Calculated properties

[GW (G₀W₀@HSE06)] Cu2HfTe3 (space group C2/m, monoclinic): quasiparticle weight at valence top = 0.77, quasiparticle weight at conduction bottom = 0.77
[GW (G₀W₀@r2SCAN)] CuCrO2 (space group R-3m): quasiparticle weight at valence top = 0.68, quasiparticle weight at conduction bottom = 0.71
[GW (G₀W₀@r2SCAN)] La4O12Zr3 (space group P-1, triclinic): quasiparticle weight at valence top = 0.76, quasiparticle weight at conduction bottom = 0.81